Simulation summary

compound, symmetry, functional, result
cubic WSi, "P2_13, #198", revTPSS, cell volume V 114.0 Å³; number of formula units Z 4
tetragonal Fe2PtNi5, "P4/mmm, #123", DFT (PBEsol), unit cell volume (Z = 1) 90.58 Å³
SrInCuS3, Cmcm, DFT (PBEsol), cell volume V (24 atoms) 484.1 Å³
cubic Sc3GaO, "Pm-3m, #221", MACE-MPA-0 (machine-learned potential), unit cell volume (Z = 1) 83.74 Å³
NiPtO3, R-3, CHGNet 0.3.0 (machine-learned potential), unit cell volume (hexagonal axes) 329.3 Å³; number of atoms in the cell 30
monoclinic titanium niobium oxide, -, DFT (r2SCAN), unit cell volume 803.4 Å³; number of formula units Z 6
IrTeF, P3m1, PET-MAD-S 1.6+D3(BJ) (machine-learned potential), unit-cell volume (Z = 1) 55.70 Å³
tetragonal Au3GeBi2, "I4/mmm, #139", r²SCAN+SOC, conventional cell volume (12 atoms) 282.1 Å³; volume per atom 23.51 Å³
orthorhombic Rh3Co7, "Amm2, #38", SevenNet-l3i5 (machine-learned potential), unit cell volume 238.6 Å³; number of atoms in the cell 20
hexagonal CdO (cadmium oxide), "P6_3mc, #186", DFT (PBEsol), conventional cell volume (8 atoms) 130.6 Å³
rhombohedral Cd4SeTe3, "R3m, #160", DFT (r2SCAN), unit-cell volume (hexagonal axes) 806.7 Å³; number of formula units Z 3
Sr2SbNbTe6, P-3m1, DFT (PBEsol), cell volume V 337.9 Å³; number of atoms in the cell 10
monoclinic IrN2 (iridium pernitride), "P2_1/c, #14", DFT (PBEsol), unit cell volume (Z = 4) 108.5 Å³
Ni (nickel), -, DFT (PBE), unit cell volume (4 atoms) 43.52 Å³
tetragonal Ca3ZnN2O, "P4/mmm, #123", revTPSS, cell volume (7 atoms) 107.7 Å³; volume per atom 15.38 Å³
rhombohedral InGa4PSb4, "R3m, #160", DFT (PBEsol), "conventional cell volume (hexagonal axes, 30 atoms) 839.9 Å³; volume per atom 28.00 Å³"